DFT results

PET-OMat-S (machine-learned potential) predicts that Ga6Pd3NiCa (P-6m2, no. 187) has a unit cell volume (11 atoms) of 186.3 Å³.
MACE-MPA-0 (machine-learned potential) predicts that In2CdAu9 (P-3m1, no. 164) has a unit cell volume (Z = 1) of 226.1 Å³ and a volume per atom of 18.84 Å³.